RbErZnTe<sub>3</sub> (space group Cmcm, #63), at 300 K
functional: r2SCAN+rVV10
median heat-carrier speed in the least thermally conductive direction: 0.82 km/s
median phonon scattering time for heat-carrying modes in the direction of poorest heat conduction: 17 ps

Sc15CoGe32 (space group Cm)
functional: r2SCAN
theoretical density: 5.80 g/cc
energy relative to competing phases: 67 meV per atom
cohesive energy (E<sub>coh</sub>): 4.44 eV atom⁻¹
total DOS at the Fermi energy: 0.38 per eV per atom

BaAg<sub>2</sub>Ga<sub>2</sub> (space group I4/mmm, #139)
functional: r2SCAN
heat of formation: -0.32 eV atom⁻¹

Hf<sub>3</sub>Ni<sub>3</sub>Sb<sub>4</sub> (space group I-43d, #220)
functional: r2SCAN
principal component of the electric field gradient at the hafnium site: 11.0 ×10²¹ V/m²
EFG asymmetry parameter η at the Hf site: 0.00
Hf quadrupolar coupling magnitude: 896 MHz
highest-frequency Hf NQR line: 192 MHz
principal component of the electric field gradient at the nickel site: 1.84 ×10²¹ V/m²
EFG asymmetry parameter η at the Ni site: 0.00